orthorhombic FeLaO₃ [Pnma, #62] by hybrid DFT (HSE06) → E_g (HSE06) 3.65 eV
PdCuO₂ [I4₁/amd, #141] by hybrid DFT (HSE06) → E_g (HSE06) 1.23 eV